[r²SCAN] rhombohedral Nb2W3 in R-3m: lowest optical phonon at the zone centre (negative if imaginary) = 160.2 cm⁻¹
[r²SCAN] tetragonal ordered Sr0.25Ca0.75Ag in P4/mmm: field gradient Vzz (Ag) = 1.45 ×10²¹ V/m², field gradient's asymmetry (Ag) = 0.71
[r²SCAN] orthorhombic SrAuGa in Pnma: bulk modulus = 57 GPa
[HSE] tetragonal ordered PbMgS0.5Se1.5 in P4mm, under biaxial strain of +1.5% in the (110) plane: theoretical band gap = 1.43 eV
[r²SCAN] tetragonal Sc2AlSnC in P4/mmm: states at the Fermi level = 0.49 per eV per atom
[HSE06 with spin–orbit coupling] rhombohedral P2TeSe6 in R3: undoped carriers of each sign (900 K) = 2.6e+16 per cm³
[r2SCAN+rVV10 with HSE06 band edges] monoclinic BaGa2As2 in P21/c, Ga vacancy, crystallographic site 4e at (0.44, 0.01, 0.76), synthesis conditions most favoring the defect: formation energy with Fermi level at valence band top (charge -1) = 2.30 eV, formation energy with Fermi level at valence band top (charge -2) = 3.34 eV, formation energy with Fermi level at valence band top (charge -3) = 4.37 eV
[r²SCAN] monoclinic K2CdP2O7 in C2/c: electron Frohlich coupling = 3.39, electron polaron binding = 161 meV, electron polaron mass = 1.1 m_e, hole Frohlich coupling = 7.44, mean longitudinal polar phonon = 45 meV
[r2SCAN+rVV10] orthorhombic IOF3 in P212121, (001) slab, top layer F, then F and I, from the bulk band edges: surface electron affinity = 5.01 eV
[r²SCAN] orthorhombic KTeF5 in Pbcm: bulk modulus = 16 GPa
[r²SCAN] hexagonal SmCdGa in P-62m: shear modulus = 49.5 GPa, Young's modulus = 121 GPa, Poisson ratio = 0.22, density = 8.04 g/cm³, hydrostatic bulk modulus = 71.7 GPa, universal anisotropy index = 0.21
[r²SCAN] rhombohedral Y3Ni8Zn in R3m: nearest neighbours (Ni–Ni) = 2.43 Å, nearest neighbours (Ni–Zn) = 2.74 Å, nearest neighbours (Y–Ni) = 2.76 Å
[r²SCAN] orthorhombic ordered Ba0.5Sr0.5PbO3 in Pmc21: bulk modulus = 120 GPa
[r2SCAN+rVV10 and r2SCAN] monoclinic Tl4GeS4 in Cc: strongest infrared line = 199 cm-1, strongest infrared line's intensity = 376 km/mol, total infrared intensity = 3403 km/mol, highest polar longitudinal frequency = 391 cm-1
[r²SCAN] monoclinic Ba2HgTeO6 in C2/m: net magnetic moment = 0.00 μB/atom
[r2SCAN+rVV10 with HSE06 band edges] rhombohedral MgAl2S4 in R-3m, Mg vacancy, Δμ at the growth limit of lowest defect ΔH_f (remark: further charges may be stable): formation energy with Fermi level at valence band top (charge +1) = 2.23 eV, formation energy with Fermi level at valence band top (charge 0) = 2.72 eV, formation energy with Fermi level at valence band top (charge -1) = 3.47 eV, formation energy with Fermi level at valence band top (charge -2) = 4.87 eV
[rVV10] monoclinic ordered MoSe0.5Te1.5 in P2/m, free-standing 2D crystal, thickness of 2 layers: cleavage energy = 0.47 J/m2
[HSE] trigonal Ge6SSe3Te2 in P3m1, neutral Ge vacancy (site 6 of 6), supercell size: 36 atoms: theoretical widest gap near the Fermi level = 0.812 eV, theoretical gap between filled and empty levels = 0.000 eV
[r²SCAN] Pd2OCl2 in I41/amd: volume = 20.0 Å³/atom
[r²SCAN] α-BaZn2As2 in Pnma: elastic constant (C44) = 33.2 GPa, elastic constant (C55) = 30.6 GPa, elastic constant (C66) = 41.4 GPa
[r²SCAN] monoclinic KH2PO4 in P2/c: mean electron effective mass = 0.53 m_e
[r²SCAN] MoPt2-type VPt2 in Immm (remark: metallic, and in good metals electrons carry most of the heat): electronic thermal conductivity by Wiedemann Franz at 300 K (PBEsol) = 55 W/(m K), bulk over shear modulus = 2.02, longitudinal sound speed = 4.87 km/s, transverse sound speed = 2.66 km/s, mean sound speed = 2.97 km/s, Debye temperature = 362 K, minimum lattice thermal conductivity = 0.95 W/(m K)
[r²SCAN] hexagonal Sc6FeSn2 in P-62m: theoretical band gap with spin-orbit coupling = 0.00 eV
[r2SCAN+rVV10] Ba4SiTeI2 in P2/m: wavelength (dip in reflectance) = 480 nm, reflectance (dip in reflectance) = 19 %
[r²SCAN] triclinic LiBSe3 in P-1: energy above hull = 54 meV/atom, cohesive energy = 3.57 eV/atom, density = 3.60 g/cm³
[r²SCAN] hexagonal Mg2TaAlB8 in P6/mmm: colour CIELAB (L*) = 73, colour CIELAB (a*) = -2, colour CIELAB (b*) = 7, colour CIELAB (C*) = 8
[HSE06 with spin–orbit coupling] interface of In0.8125Al0.1875As with AlSb, pseudomorphic on GaSb(110): electron barrier from the first layer into the second = 1.254 eV, hole barrier from the first layer into the second = -0.300 eV, theoretical first layer's gap = 0.479 eV, theoretical second layer's gap = 1.433 eV
[r²SCAN] ScNbCu2Al2 in I-42d: density = 5.13 g/cm³, energy above competing phases = 219 meV/atom, cohesive energy = 4.46 eV/atom, states at Fermi level = 0.02 per eV per atom
[r2SCAN+rVV10 with HSE06 band edges] monoclinic Ba3P2Se8 in P21/c, K-for-Ba substitution, 4e site (0.42, 0.52, 0.33) (remark: further charges may be stable): unpaired electrons (charge 0) = 1, unpaired electrons (charge -1) = 0.00
[r²SCAN] monoclinic CaZn2Ga4 in C2/m: interband ε2 (3 eV) = 19, interband ε2 (5 eV) = 4.5
[r2SCAN+rVV10] monoclinic C13H7F6N5 in C2/c: formation energy = -0.41 eV/atom
[r2SCAN+rVV10] monoclinic CsZnGaAs2 in C2/m: formation energy = -0.49 eV/atom